FeVO4 (space group Cmcm), at 600 K by r²SCAN+U → frequency ω at which the normalized cumulative κ_L reaches 50% 84 cm^-1, frequency ω at which the normalized cumulative κ_L reaches 90% 291 cm^-1
Mg2SnO4 (space group Pbam), at 600 K by r2SCAN → frequency ω at which the normalized cumulative κ_L reaches 50% 99 cm^-1, frequency ω at which the normalized cumulative κ_L reaches 90% 339 cm^-1